Simulation summary

Within DFT-r2SCAN, Cu₂NiO₃ [#59] is found to have a cell volume (12 atoms) of 117.0 Å³.
Sc₂MgGa₂ [#127] was studied in DFT-r2SCAN, where its cell volume (10 atoms) equals 198.8 Å³.
AuRh₂S₄ [#10] was studied in r²SCAN+rVV10, where its cell volume (7 atoms) equals 145.3 Å³.
Within DFT-HSE06, WHfTiO₆ [#1] is found to have a cell volume (Z = 1) of 188.4 Å³.
CaMg₂F₆ [#162] was studied in DFT-HSE06, where its cell volume equals 113.7 Å³ and its number of atoms in the cell equals 9.
LiZnAlF₆ [#163] was studied in DFT-r2SCAN, where its cell volume (18 atoms) equals 190.1 Å³ and its volume per atom equals 10.56 Å³.
Within vdW-DF-cx, Ag₂ZnSnS₄ [#82] is found to have a cell volume (Z = 2) of 364.7 Å³.
Within DFT-HSE06, Ni₄Cu₅Al₃ [#156] is found to have a cell volume (12 atoms) of 140.9 Å³ and a volume per atom of 11.74 Å³.